Simulation summary

* Ge3Sb4 (Fd-3m): r²SCAN+SOC unit cell volume (56 atoms) 1601 Å³
* CaGa$_{2}$Sb$_{2}$ (R$\bar{3}$m, No. 166): PBE unit cell volume (hexagonal axes) 432.1 Å³, number of formula units Z 3
* LiCr$_{2}$O$_{4}$ (P2$_{1}$/c, No. 14): PBE+U cell volume (Z = 2) 137.1 Å³
* Sc$_{3}$CrN (Pm$\bar{3}$m, No. 221): PBEsol (remark: not the ground state) conventional cell volume (5 atoms) 84.67 Å³
* Ti$_{5}$Au (C2/m, No. 12): r²SCAN unit cell volume (12 atoms) 201.8 Å³, volume per atom 16.81 Å³
* antifluorite dimagnesium stannide: r²SCAN unit-cell volume 307.6 Å³, number of atoms in the cell 12
* Ba$_{2}$CuTaO$_{6}$ (Fm$\bar{3}$m, No. 225): r²SCAN unit cell volume (40 atoms) 524.4 Å³
* Ba2BiH (P4/nmm): HSE06 cell volume (Z = 2) 265.3 Å³
* SrBe$_{2}$(BO$_{3}$)(PO$_{4}$) (Pc, No. 7): r²SCAN unit cell volume (24 atoms) 247.0 Å³
* WReS$_{2}$Te$_{2}$ (P$\bar{6}$m2, No. 187): PBE+D3(BJ) volume of the conventional unit cell (6 atoms) 124.9 Å³
* TaSb (P2$_{1}$3, No. 198): rev-vdW-DF2 conventional cell volume 159.5 Å³, number of atoms in the cell 8
* Mo$_{2}$NbSb (P4$_{2}$/mmc, No. 131): SOGGA11 volume of the unit cell 137.3 Å³, number of formula units Z 2, volume per atom 17.17 Å³
* Rb2MgSiTe4 (I-42m): MACE-MPA-0 (machine-learned potential) cell volume V (Z = 2) 591.0 Å³
* Ti$_{2}$Tl (I4/mmm, No. 139): optB88-vdW cell volume V (6 atoms) 112.6 Å³
* Pa4N6S (R-3m): r²SCAN unit cell volume (hexagonal axes) 505.6 Å³, number of atoms in the cell 33
* Ga$_{6}$N$_{2}$P$_{3}$As (Cm, No. 8): PBEsol volume of the unit cell 411.7 Å³, number of formula units Z 2